DFT results

According to PET-OMat-S (machine-learned potential), monoclinic CoFe2Mn2 (C2/m) has a conventional cell volume of 112.4 Å³ and a number of atoms in the cell of 10.
According to optB88-vdW, hexagonal CuMg2Si (P63/mmc) has a unit cell volume (Z = 2) of 145.9 Å³.
At the DFT-HSE06 level, La12Sn3Al (P4/mmm) shows a cell volume V (Z = 1) of 513.5 Å³ and a volume per atom of 32.10 Å³.
According to DFT-HSE06, CsSb(OH)4 (C2) has a unit-cell volume (Z = 2) of 283.2 Å³.
According to DFT-PBEsol, cubic AgCl6RhTl2 (Fm-3m) has a unit cell volume (40 atoms) of 949.8 Å³.
According to r²SCAN+rVV10, triclinic C15H14O2S (P-1) has a volume of the unit cell (Z = 2) of 598.4 Å³ and a volume per atom of 9.350 Å³.
According to LAK, rhombohedral ordered Ga0.5Al0.5Sb (R3m) has a volume of the unit cell (hexagonal axes) of 373.3 Å³ and a number of atoms in the cell of 12.
At the SevenNet-l3i5 (machine-learned potential) level, ZrMn6GaPb5 (P-6m2) (remark: not the ground state) shows a unit-cell volume of 247.3 Å³ and a number of formula units Z of 1.
At the DFT-HSE06 level, hexagonal LaNiSb (P63/mmc) shows a volume of the conventional unit cell of 282.8 Å³ and a number of formula units Z of 4.
According to DFT-r2SCAN, cubic O4Tl3 (Fd-3m) has a cell volume (Z = 8) of 902.2 Å³.
According to MACE-MPA-0 (machine-learned potential), cubic IrNiScTi (F-43m) has a conventional cell volume of 248.7 Å³, a number of atoms in the cell of 16 and a volume per atom of 15.54 Å³.
According to DFT-r2SCAN, BaSrGe2Se4 (P2/m) has a cell volume V of 224.9 Å³, a number of formula units Z of 1 and a volume per atom of 28.12 Å³.
At the DFT-r2SCAN level, monoclinic Li2MgO4Ti (Pc) shows a volume of the unit cell of 178.4 Å³, a number of atoms in the cell of 16 and a volume per atom of 11.15 Å³.
According to DFT-r2SCAN, tetragonal Al2Ga2Sn (P4/mbm) has a unit-cell volume of 191.1 Å³, a number of formula units Z of 2 and a volume per atom of 19.11 Å³.
According to DFT-r2SCAN, tetragonal Re5V4W3 (P4/mmm) has a conventional cell volume (Z = 1) of 173.3 Å³.
At the SG4 level, CsRbLi2S2 (P4mm) shows a cell volume of 145.3 Å³ and a number of formula units Z of 1.
According to DFT-r2SCAN, hexagonal P3Sc7 (P63mc) has a volume of the unit cell of 395.4 Å³ and a number of atoms in the cell of 20.
According to r²SCAN+rVV10, monoclinic CeNa2PaTe4 (P2/m) has a cell volume V (Z = 1) of 261.6 Å³ and a volume per atom of 32.70 Å³.
At the DFT-r2SCAN level, ZrTi3N4 (Pm-3m) shows a unit cell volume (8 atoms) of 81.92 Å³.
At the DFT-r2SCAN level, orthorhombic CaO3Rh (Cmcm) shows a unit cell volume of 223.0 Å³, a number of formula units Z of 4 and a volume per atom of 11.15 Å³.
According to DFT-r2SCAN, tetragonal ordered MgSi0.5Sn0.5 (I4/mmm) has a conventional cell volume (8 atoms) of 163.2 Å³.
At the r²SCAN+rVV10 level, Cs2ScInI6 (Fm-3m) shows a unit cell volume (Z = 4) of 1818 Å³.
According to DFT-HSE06, orthorhombic CdCuKS2 (Cmme) has a unit cell volume of 506.6 Å³ and a number of formula units Z of 4.
According to optB88-vdW, Cd4Cu (I4/mmm) has a cell volume (10 atoms) of 194.8 Å³.